Computed values

A dilute solid solution of arsenic in Ir₃Si₄ (Pnma) was studied in r2SCAN (remark: it replaces Si; with a chemical potential of -0.45 eV for the replaced atom), where its solution energy relative to the elemental solute equals 0.68 eV.
Within r2SCAN, a dilute solid solution of vanadium in ScCo₃C (Pm-3m) (remark: it replaces Co; with a chemical potential of 0.0 eV for the replaced atom) is found to have a solution energy relative to the elemental solute of -0.05 eV.
A dilute solid solution of manganese in La₂Rh₃Au₄ (Fmmm) was studied in r2SCAN (remark: it replaces Rh; with a chemical potential of -0.08 eV for the replaced atom), where its solution energy relative to the elemental solute equals -0.46 eV.
A dilute solid solution of barium in CoNi₃Si₈ (Pm-3m) was studied in r2SCAN (remark: it replaces Si; with a chemical potential of -0.21 eV for the replaced atom), where its solution energy relative to the elemental solute equals 6.25 eV.
A dilute Cu solute in hcp Re (P63/mmc) was studied in r2SCAN (remark: it replaces Re), where its solution energy relative to the elemental solute equals 0.69 eV, its E_sol at the solubility limit equals 0.69 eV, its volume change of the host lattice equals -2.5 Å³ per solute atom and its maximum binding energy between the solute and a neighbouring vacancy equals 0.07 eV.
Within r2SCAN, a dilute P solute in η-AuSn4 (Ccce) (remark: it replaces Sn; with a chemical potential of 0.0 eV for the replaced atom) is found to have a solution energy relative to the elemental solute of 0.58 eV.
A dilute B solute on Si's site in Fe2Al3Si3 (P21/c) was studied in r2SCAN (remark: with a chemical potential of 0.0 eV for the replaced atom), where its solution energy relative to the elemental solute equals 0.40 eV.
Within r2SCAN, a dilute Si solute in Ti3InN (Pm-3m) (remark: it replaces In; with a chemical potential of -0.47 eV for the replaced atom) is found to have a solution energy relative to the elemental solute of -0.78 eV.
Within r2SCAN, a dilute Ga solute in Ni4GeSi3 (P21/m) (remark: it replaces Ge; with a chemical potential of 0.0 eV for the replaced atom) is found to have a solution energy relative to the elemental solute of -0.32 eV.
A dilute Ge solute in HfMn6Sn6 (P6/mmm) was studied in r2SCAN (remark: it replaces Sn; with a chemical potential of 0.0 eV for the replaced atom), where its solution energy relative to the elemental solute equals -0.28 eV.
A dilute solid solution of gallium in Hf₅Te₄ (I4/m) was studied in r2SCAN (remark: it replaces Te; with a chemical potential of -1.36 eV for the replaced atom), where its solution energy relative to the elemental solute equals 0.32 eV.
Within r2SCAN, a dilute solid solution of silicon in body-centered cubic Ta (remark: it replaces Ta) is found to have a solution energy relative to the elemental solute of -0.60 eV, an E_sol at the solubility limit of 1.33 eV, a volume change of the host lattice of -5.2 Å³ per solute atom and a maximum binding energy between the solute and a neighbouring vacancy of 0.65 eV.